DFT results

When MnZn in Pm-3m is calculated with DFT (PBEsol), the cell volume V is 25.46 Å³ and the number of formula units Z is 1.
When KMg4Sb3 in R-3m is calculated with DFT (PBE), the conventional cell volume (hexagonal axes) is 746.6 Å³ and the number of formula units Z is 3.
We ran DFT (r2SCAN) on the indium gold antimonide InAuSb2 in P3m1 (remark: doubtful) and found that its unit cell volume (4 atoms) is 126.6 Å³.
We ran DFT (PBEsol) on In3Al3N4As2 in P3m1 and found that its unit cell volume is 200.1 Å³, its number of formula units Z is 1 and its volume per atom is 16.68 Å³.
We ran DFT (PBEsol) on the zirconium titanium silicide ZrTiSi4 in F222 and found that its volume of the conventional unit cell is 361.8 Å³ and its number of formula units Z is 4.
When α-GeSe in Pnma is calculated with PBE+D3 (remark: D3 may have made this false), the unit cell volume (8 atoms) is 188.2 Å³.
When silicon carbide in P63/mmc is calculated with DFT-LDA, the unit cell volume (4 atoms) is 56.44 Å³.
We ran DFT (PBE) on LiBSiO4 in I-4 and found that its unit cell volume is 136.0 Å³ and its number of atoms in the cell is 14.
When Mg2Cd2HgTe5 in R3m is calculated with PET-MAD-S 1.6 (machine-learned potential), the conventional cell volume (hexagonal axes) is 1040 Å³, the number of atoms in the cell is 30 and the volume per atom is 34.66 Å³.
When Pb4SSeTe2 in R3m is calculated with SevenNet-0 (machine-learned potential), the unit cell volume (hexagonal axes) is 765.5 Å³ and the number of atoms in the cell is 24.
When the magnesium zinc selenide MgZnSe2 in P3m1 is calculated with hybrid DFT (HSE06), the unit cell volume (4 atoms) is 90.72 Å³.
When AgGaSeTe in Cm is calculated with PET-OMAD-S (machine-learned potential), the unit cell volume (8 atoms) is 177.3 Å³ and the volume per atom is 22.16 Å³.
When LiAg4H5 in I4/m is calculated with DFT (r2SCAN), the volume of the conventional unit cell is 217.2 Å³ and the number of atoms in the cell is 20.
When Ag2GeS3 in Cmc21 is calculated with DFT (PBEsol), the cell volume (Z = 4) is 517.2 Å³.
We ran DFT (r2SCAN) on Sr2OTe in P4/nmm and found that its volume of the unit cell is 218.0 Å³, its number of atoms in the cell is 8 and its volume per atom is 27.25 Å³.
When the cesium tin fluoride Cs2SnF4 in Cmcm is calculated with r2SCAN+rVV10, the unit cell volume (Z = 4) is 690.2 Å³ and the volume per atom is 24.65 Å³.